First-principles data

Task: estimate the PBEsol result for Cs₂InCl₅ [No. 123] (uniaxial strain ε = +1% along [100]).
Answer: energy difference ΔE with respect to the unstrained lattice 0.199 meV per atom and applied uniaxial stress (σ > 0 for tension) 0.180 GPa

Task: estimate the PET-OMAD-S (machine-learned potential) result for RbIn₄I₅ [No. 87] (+0.75% (001) biaxial strain).
Answer: energy difference ΔE with respect to the unstrained lattice 0.620 meV per atom and direction-averaged in-plane stress σip (positive for tension) 0.319 GPa

Q: What does r2SCAN give for PNO [No. 9] (-1.5% (001) biaxial strain)?
A: The energy difference ΔE with respect to the unstrained lattice is 1.940 meV per atom and the direction-averaged in-plane stress σip (positive for tension) is -1.246 GPa.

Q: What does PBEsol give for chalcopyrite ZnGeSb2 [I-42d] (+1.5% biaxial strain in the (001) plane)?
A: The energy difference ΔE with respect to the unstrained lattice is 3.022 meV per atom and the direction-averaged in-plane stress σip (positive for tension) is 1.129 GPa.